DFT results

r²SCAN+rVV10 with HSE06 band edges predicts that a missing Mg atom in MgSe<sub>2</sub>Zn (space group P-4m2) (in the growth limit that most favours this defect) (remark: further charges may be stable) has a formation energy (E<sub>F</sub> = E<sub>g</sub>/2) of 1.53 eV.

r²SCAN with HSE06 band edges predicts that a missing N atom in sodalite-type Mg<sub>4</sub>N<sub>12</sub>P<sub>6</sub>S (in the growth limit that most favours this defect) has a formation energy (E<sub>F</sub> = E<sub>g</sub>/2) of 2.90 eV.

r²SCAN+rVV10 with HSE06 band edges gives an O-for-Te substitution in BiSiTe<sub>3</sub> (space group R-3) (in the growth limit that most favours this defect) a formation energy (E<sub>F</sub> = E<sub>g</sub>/2) of 2.33 eV.

r²SCAN with HSE06 band edges gives interstitial Ge in Ge<sub>2</sub>N<sub>6</sub>Sr<sub>5</sub> (space group C2/c) (assuming phase equilibrium with the bulk decomposition products) (remark: further charges may be stable) a formation energy (E<sub>F</sub> = E<sub>g</sub>/2) of 3.38 eV.

r²SCAN+rVV10 with HSE06 band edges predicts that a missing Ga atom in GaIn<sub>7</sub>P<sub>8</sub> (space group F-43m) (in the growth limit that most favours this defect) (remark: further charges may be stable) has a formation energy (E<sub>F</sub> = E<sub>g</sub>/2) of 2.30 eV.

r²SCAN+rVV10 with HSE06 band edges predicts that a S-for-P substitution in P<sub>3</sub>ScSr<sub>3</sub> (space group P2<sub>1</sub>/c) (Wyckoff position 4e (0.38, 0.08, 0.66), at the chemical potential limit most favorable to the defect) (remark: further charges may be stable) has a formation energy (E<sub>F</sub> = E<sub>g</sub>/2) of 0.32 eV.

r²SCAN with HSE06 band edges gives Ca vacancy in Ca3AlP3 (space group Pnma) (site 4c at 0.35 0.25 0.0, in the growth that favours it most) a formation energy (E<sub>F</sub> = E<sub>g</sub>/2) of 2.03 eV.

r²SCAN with HSE06 band edges predicts that a Cl-for-S substitution in 3R β-CCuNS (assuming phase equilibrium with the bulk decomposition products) has a formation energy (E<sub>F</sub> = E<sub>g</sub>/2) of 0.18 eV.

r²SCAN with HSE06 band edges gives C on O's site in RbZn2(HPO4)(PO4) (space group P-1) (site 2i at 0.43 0.7 0.55, in the growth that favours it most) a formation energy (E<sub>F</sub> = E<sub>g</sub>/2) of 5.02 eV.

r²SCAN with HSE06 band edges gives a Ta antisite on the Na site in NaO<sub>8</sub>Ta<sub>3</sub> (space group Ibam) (in the growth limit that most favours this defect) (remark: further charges may be stable) a formation energy (E<sub>F</sub> = E<sub>g</sub>/2) of -3.80 eV.

r²SCAN+rVV10 with HSE06 band edges gives interstitial K in KS<sub>2</sub>Tb (space group R-3m) (in the growth limit that most favours this defect) a formation energy (E<sub>F</sub> = E<sub>g</sub>/2) of 0.93 eV.

r²SCAN with HSE06 band edges gives a Se antisite on the P site in Ga<sub>5</sub>P<sub>3</sub>Se<sub>3</sub> (space group Pmm2) (Wyckoff site 2g, x = 0, y = 0.17, z = 0.25, growth conditions minimizing the defect's E<sub>form</sub>) (remark: further charges may be stable) a formation energy (E<sub>F</sub> = E<sub>g</sub>/2) of 0.79 eV.